Task: estimate the r2SCAN+rVV10 result for Ni2SbSe2 [P63/mmc, #194].
Answer: layer strain upon isolation from the bulk -0.8 %, bulk interlayer spacing 7.48 Å and nearest atom-pair distance across the interlayer gap 3.41 Å